DFT results

| Formula | Space group | Functional | Result |
|---|---|---|---|
| Cd2Zn2Se2TeS | P31m, #157 | Stillinger-Weber (force field) | unit cell volume 618.8 Å³; number of atoms in the cell 24 |
| Nb3Ag2 | Fmmm, #69 | HISS | unit cell volume 352.3 Å³; number of formula units Z 4; volume per atom 17.62 Å³ |
| Cu16CdGa15Se16S15I | P1 | r2SCANh | unit cell volume 1318 Å³; number of formula units Z 1 |
| YCu7O12 | Im-3, #204 | DFT-r2SCAN | unit cell volume (40 atoms) 377.6 Å³; volume per atom 9.440 Å³ |
| Li7Fe11O20 | C2/m | r2SCAN+U | unit cell volume 1473 Å³; number of atoms in the cell 152 |
| MnPd4Ag | C2/m, #12 | DFT-r2SCAN | unit cell volume (Z = 4) 367.0 Å³ |
| CsK2Br3 | I4/mmm | SevenNet-l3i5 (machine-learned potential) | unit cell volume (12 atoms) 513.5 Å³ |
| Ca4Hf3ZrS12 | Pm, #6 | MACE-MPA-0 (machine-learned potential) | unit cell volume 435.5 Å³; number of formula units Z 1 |